Calculated properties

- Rb2YGaBr6 [P21/c]: DFT-HSE06 calculated energy gap 3.99 eV
- La2MgAu4Al3 [P-4m2]: DFT-r2SCAN (remark: metallic, and in good metals electrons carry most of the heat) bulk-to-shear modulus ratio 3.01, longitudinal wave speed c_L 3.83 km s⁻¹, transverse elastic wave velocity v_t 1.84 km s⁻¹, v_m 2.07 km s⁻¹, Debye temperature (Θ_D) 222 K, minimum phonon thermal conductivity 0.54 W m⁻¹ K⁻¹
- 3R-cuprous aluminate, Cu on the Al site: r2SCAN with HSE06 band edges (remark: further charges may be stable) relaxation energy for electron capture in charge state 0 0.38 eV, average phonon energy ⟨ħω⟩ for electron trapping at a defect of charge 0 64 meV, lower-bound Huang-Rhys factor for capture of an electron by the defect with charge 0 5.9
- CdSiAsP [Cc], vacant As site: r2SCAN with HSE06 band edges E_ZPL (electron capture, initial charge 0) 1.09 eV, relaxation energy for electron capture in charge state 0 0.21 eV, average phonon energy ⟨ħω⟩ for electron trapping at a defect of charge 0 34 meV, lower-bound Huang-Rhys factor for capture of an electron by the defect with charge 0 6.1, classical electron capture barrier for charge state 0 0.96 eV, emission peak energy for radiative electron capture in charge state 0 0.89 eV